Simulation summary

HfPdP [P6̄2m, no. 189]
functional: DFT (r2SCAN)
ΔE_hull: 92 meV per atom
crystal binding energy relative to isolated atoms: 5.64 eV/atom
electronic density of states at the Fermi level N(EF): 0.51 per eV per atom
bare Sommerfeld coefficient: 3.57 mJ/(mol K²)
density: 11.13 g/cm3
energy of formation including the spin-orbit interaction: -1.018 eV/atom

SrRhPtGa2 [P4/nmm]
functional: DFT (r2SCAN)
ΔE_hull: 0.0 meV per atom
crystal binding energy relative to isolated atoms: 4.59 eV/atom
electronic density of states at the Fermi level N(EF): 0.39 per eV per atom
bare Sommerfeld coefficient: 4.65 mJ/(mol K²)
density: 9.01 g/cm3
energy of formation including the spin-orbit interaction: -0.858 eV/atom

NbMnCo2 [P4/mmm]
functional: DFT (r2SCAN)
ΔE_hull: 64 meV per atom
crystal binding energy relative to isolated atoms: 4.94 eV/atom
electronic density of states at the Fermi level N(EF): 0.47 per eV per atom
bare Sommerfeld coefficient: 4.44 mJ/(mol K²)
density: 8.31 g/cm3

Y₆BiP₂Se₃ [C2/m, no. 12]
functional: r2SCAN+rVV10
ΔE_hull: 41 meV per atom
crystal binding energy relative to isolated atoms: 5.53 eV/atom
electronic density of states at the Fermi level N(EF): 0.32 per eV per atom
bare Sommerfeld coefficient: 9.0 mJ/(mol K²)
density: 5.84 g/cm3
energy of formation including the spin-orbit interaction: -1.872 eV/atom

Y₁₂Cr₅C₁₅ [P6̄2m, no. 189]
functional: DFT (r2SCAN)
ΔE_hull: 0.0 meV per atom
crystal binding energy relative to isolated atoms: 6.08 eV/atom
electronic density of states at the Fermi level N(EF): 0.21 per eV per atom
bare Sommerfeld coefficient: 16.0 mJ/(mol K²)
density: 5.14 g/cm3

Sc₂CSe [P6₃/mmc, no. 194]
functional: DFT (r2SCAN)
ΔE_hull: 0.0 meV per atom
crystal binding energy relative to isolated atoms: 5.94 eV/atom
electronic density of states at the Fermi level N(EF): 0.05 per eV per atom
bare Sommerfeld coefficient: 0.48 mJ/(mol K²)
density: 4.59 g/cm3

CsSn3Cl8 [Cm]
functional: r2SCAN+rVV10
ΔE_hull: 124 meV per atom
crystal binding energy relative to isolated atoms: 3.15 eV/atom
electronic density of states at the Fermi level N(EF): 0.15 per eV per atom
bare Sommerfeld coefficient: 4.2 mJ/(mol K²)
density: 3.21 g/cm3
energy of formation including the spin-orbit interaction: -1.337 eV/atom

Na₄CdTl₃ [P4̄m2, no. 115]
functional: DFT (r2SCAN)
ΔE_hull: 0.0 meV per atom
crystal binding energy relative to isolated atoms: 1.62 eV/atom
electronic density of states at the Fermi level N(EF): 0.24 per eV per atom
bare Sommerfeld coefficient: 4.56 mJ/(mol K²)
density: 6.66 g/cm3
energy of formation including the spin-orbit interaction: -0.201 eV/atom